Calculated properties

According to r2SCAN+rVV10, Ba3AuN (P2_1/m, No. 11) has a convex hull distance ΔE_hull of 88 meV/atom, an energy of cohesion of 3.65 eV atom⁻¹, an electronic DOS g(EF) of 0.50 per eV per atom, a Sommerfeld constant without mass enhancement of 5.95 mJ/(mol K²), a mass per unit volume of 5.70 g/cm^3 and an E_form (SOC) of -0.591 eV atom⁻¹.
At the r²SCAN level, Pt7Al2Sn (I4/mmm, No. 139) shows a convex hull distance ΔE_hull of 77 meV/atom, an energy of cohesion of 5.65 eV atom⁻¹, an electronic DOS g(EF) of 0.35 per eV per atom, a Sommerfeld constant without mass enhancement of 8.3 mJ/(mol K²), a mass per unit volume of 15.78 g/cm^3 and an E_form (SOC) of -0.588 eV atom⁻¹.
According to r²SCAN, Ni2ZnAl2 (P4/mbm, No. 127) has a convex hull distance ΔE_hull of 105 meV/atom, an energy of cohesion of 4.04 eV atom⁻¹, an electronic DOS g(EF) of 0.22 per eV per atom, a Sommerfeld constant without mass enhancement of 2.55 mJ/(mol K²) and a mass per unit volume of 6.18 g/cm^3.
According to PBEsol+DMFT, Ga2PtNiN (P4/mmm, No. 123) (at 10 GPa) has a Sommerfeld constant of 5.020 mJ/(mol K²).
At the r²SCAN level, Ta51Ni49 amorphous alloy (remark: a learned potential made the glass) shows an electronic DOS g(EF) of 0.83 per eV per atom and a bare electronic specific heat coefficient of 2.4 ×10⁻⁴ k_B/K per atom.
According to r²SCAN, Fe54Co34Zr12 amorphous alloy (remark: a learned potential made the glass; some cells are partly ordered) has a vibrational entropy at 300 K of 3.67 k_B per atom and a zero-point energy of 35.2 meV/atom.
At the PBEsol+DMFT level, Fe6NO (R-3, No. 148) shows a Sommerfeld constant of 151.36 mJ/(mol K²).
According to r²SCAN, Ca2GaN (P2_1/m, No. 11) has a convex hull distance ΔE_hull of 101 meV/atom, an energy of cohesion of 3.67 eV atom⁻¹, an electronic DOS g(EF) of 0.33 per eV per atom, a Sommerfeld constant without mass enhancement of 3.12 mJ/(mol K²) and a mass per unit volume of 3.09 g/cm^3.
According to r²SCAN, Sc5ZrAg4 (P4/mmm, No. 123) has a convex hull distance ΔE_hull of 17 meV/atom, an energy of cohesion of 3.93 eV atom⁻¹, an electronic DOS g(EF) of 0.81 per eV per atom, a Sommerfeld constant without mass enhancement of 19.1 mJ/(mol K²) and a mass per unit volume of 6.00 g/cm^3.
According to r²SCAN, Mg2ScCr3S8 (R-3m, No. 166) has a Cv (T = 50 K) of 43 J/(mol K), a Cv (T = 100 K) of 144 J/(mol K), a Cv (T = 200 K) of 265 J/(mol K), a Cv (T = 298 K) of 307 J/(mol K), a Cv (T = 600 K) of 337 J/(mol K) and a Cv (T = 1000 K) of 344 J/(mol K).
At the r²SCAN level, SrLa5In4 (P4/mmm, No. 123) shows a convex hull distance ΔE_hull of 90 meV/atom, an energy of cohesion of 3.58 eV atom⁻¹, an electronic DOS g(EF) of 0.48 per eV per atom, a Sommerfeld constant without mass enhancement of 11.3 mJ/(mol K²) and a mass per unit volume of 5.94 g/cm^3.
At the r2SCAN+rVV10 level, Bi4Te3Se3 (Cm) shows an entropy of lattice vibrations at 50 K of 101 J/(mol K), an entropy of lattice vibrations at 100 K of 228 J/(mol K), an entropy of lattice vibrations at 200 K of 387 J/(mol K), an entropy of lattice vibrations at 298 K of 483 J/(mol K), an entropy of lattice vibrations at 600 K of 656 J/(mol K) and an entropy of lattice vibrations at 1000 K of 783 J/(mol K).